Simulation summary

triclinic Hf2 S3 Se3 Ti1 (P1), at 1.5 GPa by r2SCAN+D3(BJ) -> maximum distance from Se to its first-shell neighbors 2.656 Å, relative change in volume ΔV/V_0 -4.068 %